Compound, Space group, System, Theory, Result
TiVN₂ (titanium vanadium nitride), P4/mmm, "(110) facet, TiVN₂ termination above TiVN₂", r2SCAN, tensile surface stress averaged over directions 4.5 N/m
K₂Pb₂O₃ (potassium lead oxide), I2₁3, CB electrons, r2SCAN+SOC, Seebeck coefficient at 900 K (doping 1e+18 per cm³) -580 μV/K; Seebeck coefficient at 900 K (doping 1e+19 per cm³) -383 μV/K; Seebeck coefficient at 900 K (doping 1e+20 per cm³) -201 μV/K; Seebeck coefficient at 900 K (doping 1e+21 per cm³) -76 μV/K
Al₅O₈ (aluminum oxide), P6₃mc, -, r2SCAN, states at the Fermi level per eV per atom of its element (Al 3p) 0.005; states at the Fermi level per eV per atom of its element (O 2p) 0.54
FeOTe, Pmma, -, r2SCAN+rVV10, "electrons per atom (filled shells, Fe 3d) 6.1; band centre from the Fermi level (filled shells, Fe 3d) -4.04 eV; electrons per atom (filled shells, O 2p) 5.2; band centre from the Fermi level (filled shells, O 2p) -4.63 eV; electrons per atom (filled shells, Te 5s) 1.9; band centre from the Fermi level (filled shells, Te 5s) -11.76 eV"
cubic TiRu (111) on hexagonal ruthenium (0001), -, -, r2SCAN+rVV10, work of separation 4.68 J/m²; shortest distance across 2.43 Å; contact potential -0.815 eV
Ba-Sr-Ca compound BaSr₂Ca₁₀, Fmmm, -, r2SCAN, log moment slope with log volume 0.49; hydrostatic bulk modulus 14.3 GPa
La-Sc-Ga compound LaSc₄Ga₅, P4/mmm, -, r2SCAN, resistivity times mean free path along worst axis 81.8 ×10⁻¹⁶ Ω m²
NaLi₂TiBr₆ (sodium lithium titanium bromide), P1, -, r2SCAN+U+rVV10, site moments (Ti) 0.89 μB
Y₄CNS₂, P-3m1, -, r2SCAN, interband ε2 (3 eV) 4.6; interband ε2 (5 eV) 4.5
ordered ScHf₀.₅Zr₀.₅, R3m, -, r2SCAN, states at the Fermi level 1.15 per eV per atom
Cu₃MgFe₂O₈ (copper magnesium iron oxide), R-3m, -, r2SCAN, density 5.35 g/cm³; energy above competing phases 4 meV/atom; cohesive energy 4.62 eV/atom; states at Fermi level 0.30 per eV per atom
Ca2Au6Zn9, P6/mmm, -, r2SCAN, field gradient Vzz (Ca) 3.63 ×10²¹ V/m²; field gradient's asymmetry (Ca) 0.00; quadrupole coupling size (Ca) 3.58 MHz; highest NQR line (Ca) 0.767 MHz
Fe₆NiP₄ (iron nickel phosphide), P-6m2, -, r2SCAN, nearest neighbours (Fe–P) 2.16 Å; nearest neighbours (Ni–P) 2.53 Å
CuSnSb (copper tin antimonide), F-43m, -, r2SCAN, elastic constant (C11) 119 GPa; elastic constant (C12) 45.9 GPa; elastic constant (C44) 6.9 GPa
LiMg4Os2H13, P63/mmc, -, r2SCAN, calculated least direct gap 3.74 eV; calculated band gap with spin-orbit coupling 3.61 eV
In₄Ge₄Si₄AsP₃, Cm, -, r2SCAN+rVV10, formation energy -0.15 eV/atom